Calculated properties

When Mg3Pd2Te7 (P-3m1) is calculated with r²SCAN+rVV10, the magnetic moment is 0.00 μB/formula unit. When Sc₄Co₇Ge₆ (Im3̄m) is calculated with r2SCAN, the total spin moment per formula unit is 0.00 μB. When Gd2VO5 (Cm) is calculated with r²SCAN+U, the total magnetic moment per formula unit is 1.00 μB. We ran r²SCAN+U on LuCo(BO₃)₂ (R3̄) and found that its magnetic moment per formula unit is 0.00 μB. When FeCo3Pd (P21/m) is calculated with PBEsol (remark: another spin order may be lower), the magnetic moment per formula unit is 7.99 μB. We ran r2SCAN on Sc₂Ni₂AlSi (Pmc2₁) and found that its magnetic moment is 0.00 μB per formula unit. We ran r2SCAN on Fe2NiAl (F-43m) and found that its net moment m per formula unit is 5.07 μB. When Cu₅FeSc₅CrO₁₃ (P3m1) is calculated with r²SCAN+U, the net moment is 3.0 μB/formula unit. We ran vdW-DF2 on Ba₄Ru₃O₁₀ (Cmce) (remark: in its own antiferromagnetic order) and found that its magnetic moment is 0.00 μB/formula unit. When tetraphosphorus tetrasulfide (R3m) is calculated with r²SCAN+D4, the net moment per formula unit is 0.00 μB. We ran r2SCAN on Y4PdTe (Pnma) and found that its total magnetic moment per formula unit is 1.59 μB. We ran r2SCAN on CaMg₂Ag (Pnma) and found that its net magnetic moment is 0.00 μB per formula unit.